Calculated properties

CaNbRu (space group P4/nmm) by r²SCAN → first-neighbor distance r(Nb–Ru) 2.55 angstrom, first-neighbor distance r(Ca–Ru) 3.33 angstrom
TiNi3-type ThPd3 by r²SCAN → nearest-neighbour Pd–Pd distance 2.80 angstrom, first-neighbor distance r(Th–Pd) 2.94 angstrom
Au2SnTe (space group P21/m) by r2SCAN+rVV10 → nearest-neighbour Au–Au distance 2.77 angstrom, first-neighbor distance r(Au–Sn) 2.77 angstrom, first-neighbor distance r(Au–Te) 2.77 angstrom
Ni2Sb3 (space group R-3c) by r²SCAN → first-neighbor distance r(Ni–Sb) 2.53 angstrom
YMgSi (space group P-62m) by r²SCAN → first-neighbor distance r(Mg–Si) 2.79 angstrom, first-neighbor distance r(Y–Si) 2.95 angstrom
Cu2HgGeSe3S (space group Cm) by r²SCAN → first-neighbor distance r(Cu–S) 2.26 angstrom, first-neighbor distance r(Ge–S) 2.28 angstrom, first-neighbor distance r(Ge–Se) 2.40 angstrom, first-neighbor distance r(Hg–S) 2.62 angstrom
Fr4Pb3F10 (space group I4/mmm) by r²SCAN → first-neighbor distance r(Pb–F) 2.39 angstrom, first-neighbor distance r(Fr–F) 2.97 angstrom
BiMg2ZrO6 (space group R3) by r²SCAN → first-neighbor distance r(Mg–O) 2.04 angstrom, first-neighbor distance r(Zr–O) 2.05 angstrom, first-neighbor distance r(Bi–O) 2.20 angstrom
YbP5 (space group P21/m) by r²SCAN → nearest-neighbour P–P distance 2.17 angstrom, first-neighbor distance r(Yb–P) 2.91 angstrom
CoMn3O8 (space group R-3m) by r2SCAN+U → first-neighbor distance r(Co–O) 1.88 angstrom, first-neighbor distance r(Mn–O) 1.91 angstrom
MgZnRhO4 (space group Imma) by r²SCAN → first-neighbor distance r(Zn–O) 1.93 angstrom, first-neighbor distance r(Rh–O) 1.97 angstrom, first-neighbor distance r(Mg–O) 2.05 angstrom
V10Mo (space group C2/m) by r²SCAN → nearest-neighbour V–V distance 2.53 angstrom, first-neighbor distance r(V–Mo) 2.60 angstrom